Simulation summary

compound  space group  theory  result
CuSCN  P63mc  r²SCAN  unit cell volume 135.7 Å³; number of atoms in the cell 8
CaMg2Zn3  P4/mmm, #123  PBEsol  unit cell volume 115.2 Å³; number of atoms in the cell 6
HfSi3O8  Fmm2, #42  PET-MAD-S 1.6+D3(BJ) (machine-learned potential)  unit cell volume (48 atoms) 969.4 Å³
Tl2SbBi  F-43m, #216  PET-OMat-S (machine-learned potential)  unit cell volume 2630 Å³; number of atoms in the cell 64